First-principles data

When Ba3Cl4Li2O7V2 in C2/m is calculated with DFT (r2SCAN), the gap slope with pressure is -5.7 meV/GPa, the theoretical gap slope with log volume is 0.28 eV, the theoretical least direct gap slope with log volume is 0.59 eV and the hydrostatic bulk modulus is 49.8 GPa. We ran DFT (r2SCAN) on InSrZn3 in I4mm and found that its lowest optical phonon at the zone centre (negative if imaginary) is 40.09 cm⁻¹. When La2MgO6Ti in R-3 is calculated with r2SCAN+D3(BJ), the lowest optical phonon at the zone centre (negative if imaginary) is -26.78 cm⁻¹, the mean electronic relative permittivity is 4.859, the long-wavelength refractive index (mean over directions) is 2.204 and the birefringence (extraordinary less ordinary index) is -0.063. When hexagonal AuSn(0001) on top of rhombohedral KPrO2(10-14), fit 3 is calculated with r2SCAN+rVV10 with HSE06 band edges (remark: this method failed a lab check: a barrier's change between two metals on one substrate; 4f levels left out), the electron barrier is 2.45 eV and the hole barrier is 2.58 eV.